DFT results

We ran PBEsol on SrLiBi [P-6m2] and found that its unit-cell volume is 88.33 Å³, its number of formula units Z is 1 and its volume per atom is 29.44 Å³.
We ran r²SCAN on Cs2BeO2 [I4/mmm] and found that its cell volume is 243.7 Å³, its number of atoms in the cell is 10 and its volume per atom is 24.37 Å³.
When ordered Ag2Si0.5Ge0.5S3 [Cm] is calculated with LDA, the cell volume V (24 atoms) is 490.2 Å³.
When ordered Hf0.8Ti0.2N [C2/m] is calculated with PBE, the conventional cell volume is 228.4 Å³ and the number of atoms in the cell is 20.
When RbGeCl3 [P21/m] is calculated with PBEsol, the cell volume V (10 atoms) is 301.7 Å³.
We ran PBEsol on Li5Pd2Ga [P-4m2] and found that its cell volume V (8 atoms) is 111.9 Å³.
We ran PBEsol on Fe3Ru [Pm-3m] (remark: doubtful) and found that its volume of the unit cell is 43.20 Å³, its number of formula units Z is 1 and its volume per atom is 10.80 Å³.
When simple cubic As is calculated with PBE, the unit cell volume is 20.47 Å³ and the number of atoms in the cell is 1.
When WRu3N4 [Cmm2] is calculated with HSE06, the cell volume V is 181.1 Å³ and the number of atoms in the cell is 16.
When TiCuGaGe [P4/nmm] is calculated with r²SCAN+rVV10, the volume of the conventional unit cell (Z = 2) is 117.4 Å³.
When ScRh2Sb [I4/mmm] is calculated with r²SCAN, the volume of the conventional unit cell (Z = 2) is 131.5 Å³.
We ran r²SCAN on LuVB4 [Cmmm] and found that its unit cell volume is 229.9 Å³ and its number of atoms in the cell is 24.
When Nb4Tc3Pd [Im-3m] is calculated with r²SCAN+rVV10, the unit-cell volume (Z = 2) is 256.6 Å³.
We ran r²SCAN on V2S3 [R-3c] and found that its cell volume (hexagonal axes, 30 atoms) is 466.9 Å³ and its volume per atom is 15.56 Å³.
When rock-salt LiBr [Fm-3m] is calculated with r²SCAN+D3(BJ), the unit cell volume is 157.4 Å³ and the number of formula units Z is 4.
We ran r²SCAN+D3(BJ) on realgar (AsS) [P21/c] and found that its unit cell volume is 797.4 Å³ and its number of atoms in the cell is 32.
We ran HSE06 on Ti2RhPtAg2Al2 [P-4m2] and found that its volume of the conventional unit cell is 122.8 Å³ and its number of formula units Z is 1.
We ran r²SCAN+rVV10 on KNaSnBr6 [P-31c] and found that its cell volume V is 607.9 Å³, its number of atoms in the cell is 18 and its volume per atom is 33.77 Å³.
We ran PBEsol on B2S3-I and found that its unit-cell volume is 827.6 Å³, its number of atoms in the cell is 40 and its volume per atom is 20.69 Å³.
We ran HSE06 on CaY2Cu2Au [I4mm] and found that its volume of the conventional unit cell is 542.9 Å³, its number of formula units Z is 4 and its volume per atom is 22.62 Å³.
When ordered CdS0.4Se0.6 [Cm] is calculated with PET-MAD-S 1.6 (machine-learned potential), the conventional cell volume (20 atoms) is 547.4 Å³ and the volume per atom is 27.37 Å³.
We ran PBE on Y7As3 [P63mc] and found that its conventional cell volume (Z = 2) is 534.2 Å³.
When SrGa2Te4 [Cccm] is calculated with HSE06, the conventional cell volume is 941.7 Å³ and the number of atoms in the cell is 28.
We ran r²SCAN+rVV10 on SO2 [Aea2] and found that its unit cell volume (Z = 4) is 203.5 Å³.